{"compound": "monoclinic BaFe2(SeO3)4(001) surface", "space_group": "P2/c", "system": "O (out of SeO) termination above half a plane of Ba, Se (out of SeO) and O, from the bulk band edges", "method": "r2SCAN+U", "surface ionization energy [eV]": 6.62}
{"compound": "tetragonal V2MoAu", "space_group": "P4/nmm", "method": "r2SCAN with spin–orbit coupling", "magnetocrystalline anisotropy energy per unit volume [MJ/m³]": 0.14, "magnetic anisotropy ΔE [meV per magnetic atom]": 0.053}
{"compound": "tetragonal Pd2ZnAl(100) surface", "space_group": "I4/mmm", "system": "slab: large", "method": "the study of adsorption in BEEF-vdW (on RPBE's structures)", "BEEF-vdW error estimate for E_ads(H) [eV]": 0.10, "BEEF-vdW ensemble spread in ΔE_ads(CO) [eV]": 0.13, "σ_BEEF-vdW(ΔE_ads(H) − ΔE_ads(CO)) [eV]": 0.07}
{"compound": "MgCd3SeSTe2", "space_group": "Cm", "method": "B3PW91", "calculated E_g [eV]": 1.99}
{"compound": "Al0.1875Ga0.8125As0.6875Sb0.3125/In0.4375Ga0.5625As0.5Sb0.5 on InP(001)", "method": "HSE06 with spin–orbit coupling", "band offset CBM(In0.4375Ga0.5625As0.5Sb0.5) − CBM(Al0.1875Ga0.8125As0.6875Sb0.3125) [eV]": -0.193, "band offset VBM(Al0.1875Ga0.8125As0.6875Sb0.3125) − VBM(In0.4375Ga0.5625As0.5Sb0.5) [eV]": -0.292, "calculated energy gap of Al0.1875Ga0.8125As0.6875Sb0.3125 [eV]": 0.905, "calculated energy gap of In0.4375Ga0.5625As0.5Sb0.5 [eV]": 0.420}
{"compound": "monoclinic In2O3", "space_group": "C2/m", "system": "under 15 GPa", "method": "MS2", "calculated smallest direct gap [eV]": 1.337, "observed": "In2O3 (Ia-3) at ambient pressure: band gap 2.6 eV"}
{"compound": "trigonal K3CaHg2F9", "space_group": "P-3m1", "method": "r²SCAN", "average electron effective mass [m_0]": 0.58}
{"compound": "monoclinic Sr2Sb2O2Se3", "space_group": "C2/m", "system": "positive charge carriers (holes)", "method": "HSE06 with spin–orbit coupling", "peak τ-scaled power factor σS²/τ at 300 K [×10¹⁰ W/(m K² s)]": 7.4, "peak τ-scaled power factor σS²/τ at 600 K [×10¹⁰ W/(m K² s)]": 25, "peak τ-scaled power factor σS²/τ at 900 K [×10¹⁰ W/(m K² s)]": 45}
{"compound": "orthorhombic SrCaPd4Al2", "space_group": "Pmm2", "system": "SL with (m, n) = (1, 1)", "method": "r²SCAN", "ρ [g/cm3]": 5.938, "average nearest-neighbor distance [Å]": 2.696, "a [Å]": 4.263, "length of lattice vector b [Å]": 6.873, "c [Å]": 5.797, "average distance between Sr and its 14 nearest neighbours [Å]": 3.398}
{"compound": "SrVO3/3C-SiC (001) metal-semiconductor junction", "method": "r²SCAN", "γ_int [J m⁻²]": -1.25}
{"compound": "RbKBeH4", "space_group": "Cmcm", "method": "HSE", "calculated E_g^dir [eV]": 5.61, "bandgap calculated with spin–orbit coupling (SOC) [eV]": 5.40}
{"compound": "Tl3WO3F3", "space_group": "R3", "method": "r2SCAN shifted to the HSE06 gap with spin–orbit coupling", "refractive index in the long-wavelength limit": 2.04, "ε_∞": 4.18, "n at 589 nm": 2.11, "long-wavelength refractive-index anisotropy": 0.098, "optical anisotropy Δn (589 nm)": 0.110, "Abbe number (ν_d)": 20}
{"compound": "trigonal Mn2RuC6N6", "space_group": "P-31m", "method": "r²SCAN", "remark": "not the ground state", "calculated E_g [eV]": 2.83}
{"compound": "monoclinic Ba2SnTe2Se2", "space_group": "P21/m", "method": "r2SCAN+rVV10", "atomic volume [Å³ per atom]": 35.2}
{"compound": "tetragonal BaMgPt2In", "space_group": "I-4m2", "method": "r²SCAN", "shear modulus G [GPa]": 24.4, "elastic modulus (E) [GPa]": 66.3, "negative ratio of transverse to axial strain": 0.36, "ρ [g/cm3]": 9.45, "bulk modulus (K) [GPa]": 77.2, "universal anisotropic index": 0.09}
{"compound": "tetragonal BaPd2O3", "space_group": "I41/amd", "method": "r²SCAN", "K/μ": 3.60, "v_l [km s⁻¹]": 4.61, "shear wave velocity [km s⁻¹]": 2.08, "Debye-averaged speed of sound [km s⁻¹]": 2.34, "θ_D [K]": 278, "lower limit of lattice thermal conductivity [W/(m·K)]": 0.78}